Computed values

When MgEr on a β-Ga2O3(100) substrate is calculated with r²SCAN, the specific interfacial energy is -4.91 J m⁻².
We ran r²SCAN on VRh3 on a BP(001) substrate and found that its specific interfacial energy is 1.19 J m⁻².
When ErPt3 on an AlGaN2(0001) substrate is calculated with r²SCAN, the specific interfacial energy is 1.25 J m⁻².
We ran r²SCAN on VN on a diamond(001) substrate and found that its specific interfacial energy is 3.64 J m⁻².
We ran r²SCAN on TiN on a BeTe(110) substrate and found that its specific interfacial energy is 1.51 J m⁻².
When Ag3Sn on an AlN(10-10) substrate is calculated with r²SCAN, the specific interfacial energy is 1.94 J m⁻².
When Li on BeTe(001) is calculated with r²SCAN, the specific interfacial energy is -2.70 J m⁻².
When CaAl2 on a diamond(001) substrate is calculated with r²SCAN, the specific interfacial energy is 3.91 J m⁻².
When HfGa3 on Ga2AsSb(001) is calculated with r²SCAN, the specific interfacial energy is 0.95 J m⁻².
When WSi2 on InAlAs2(110) is calculated with r²SCAN, the specific interfacial energy is 1.85 J m⁻².
When AuGa2 on a SiGe(001) substrate is calculated with r²SCAN, the specific interfacial energy is 0.82 J m⁻².
We ran r²SCAN on RhSn on a 6H-SiC(0001) substrate and found that its specific interfacial energy is 1.37 J m⁻².
When Li on an AlGaAs2(001) substrate is calculated with r²SCAN, the specific interfacial energy is -2.17 J m⁻².
We ran r²SCAN on CaGe on a SiGe(110) substrate and found that its specific interfacial energy is 0.492 J m⁻².
When CuSe2 on a Si(111) substrate is calculated with r²SCAN, the specific interfacial energy is -0.15 J m⁻².
We ran r²SCAN on PdGe on an AlN(10-10) substrate and found that its specific interfacial energy is 2.17 J m⁻².